HSE06 predicts that K4Zr5O12 [P-3m1] has a unit cell volume of 306.2 Å³, a number of atoms in the cell of 21 and a volume per atom of 14.58 Å³. optB86b-vdW predicts that Ca3PbS4 [R-3m] has a unit cell volume (hexagonal axes) of 567.4 Å³, a number of atoms in the cell of 24 and a volume per atom of 23.64 Å³.